First-principles data

At the SevenNet-0 (machine-learned potential) level, Ni₃B [I-4, No. 82] shows a cell volume V (32 atoms) of 297.0 Å³ and a volume per atom of 9.281 Å³.

At the PET-OMat-S+D3(BJ) (machine-learned potential) level, B₂Al₃AsSb₄ [Cm, No. 8] shows a cell volume V of 464.3 Å³ and a number of formula units Z of 2.

According to r²SCAN, LaYPdCu [F-43m] has a cell volume V (16 atoms) of 366.9 Å³.

According to r²SCAN, VP4 [C2/c] has a cell volume V of 314.9 Å³ and a number of atoms in the cell of 20.

According to HSE06, LiIn5 [P4/mmm] (remark: doubtful: it relaxed to a cell whose proportions differ from the given one's by over 8%) has a cell volume V of 147.7 Å³ and a number of formula units Z of 1.

According to r2SCAN+rVV10, ScAlNb₂Te₆ [P-1, No. 2] has a cell volume V (Z = 2) of 572.4 Å³ and a volume per atom of 28.62 Å³.

At the PW91 level, RuCuNb₂ [P4/mmm, No. 123] shows a cell volume V (Z = 1) of 63.39 Å³.

According to PBE, CdF₂ [P4₂/mnm, No. 136] has a cell volume V (Z = 2) of 96.10 Å³.

At the PBE level, ordered K₀.₅Na₀.₅MoO₃ [Fm-3m, No. 225] shows a cell volume V (40 atoms) of 482.8 Å³.

At the SevenNet-0 (machine-learned potential) level, BaSnO₃ [R-3c, No. 167] shows a cell volume V (hexagonal axes, Z = 6) of 440.6 Å³.

According to PET-OMat-S (machine-learned potential), BaSr₂NiO₄ [C2/c, No. 15] has a cell volume V of 547.1 Å³ and a number of formula units Z of 4.

At the r²SCAN level, CdZn3S4 [P-43m] shows a cell volume V of 167.4 Å³, a number of formula units Z of 1 and a volume per atom of 20.93 Å³.

According to MACE-MPA-0 (machine-learned potential), AlCo₃Ag [R3m, No. 160] has a cell volume V (hexagonal axes, Z = 3) of 194.5 Å³.

At the r²SCAN level, In2PdNi [P4/mmm] shows a cell volume V (4 atoms) of 65.50 Å³ and a volume per atom of 16.38 Å³.

At the PBEsol level, Zr₂CuAuIn₂ [P-4m2, No. 115] shows a cell volume V (6 atoms) of 124.3 Å³.

According to MACE-MPA-0 (machine-learned potential), La2CoAlO6 [R-3] has a cell volume V (hexagonal axes, Z = 3) of 348.5 Å³.